Simulation summary

According to r2SCAN meta-GGA, Ca(BF4)2 in C2/m has a quadrupole coupling size (B) of 0.624 MHz and a highest NQR line (B) of 0.312 MHz.
At the r2SCAN+rVV10 level, KBSe2 in R-3c shows a quadrupole coupling size (B) of 2.16 MHz and a highest NQR line (B) of 1.10 MHz.
At the r2SCAN meta-GGA level, CaLaH5 in I41md shows a quadrupole coupling size (La) of 26.2 MHz and a highest NQR line (La) of 5.50 MHz.
According to r2SCAN meta-GGA, BaCaRu2Si2 in P4mm has a quadrupole coupling size (Ca) of 0.086 MHz, a highest NQR line (Ca) of 0.018 MHz, a field gradient Vzz (Ru) of 9.45 ×10²¹ V/m², a field gradient's asymmetry (Ru) of 0.11, a quadrupole coupling size (Ru) of 105 MHz and a highest NQR line (Ru) of 31.5 MHz.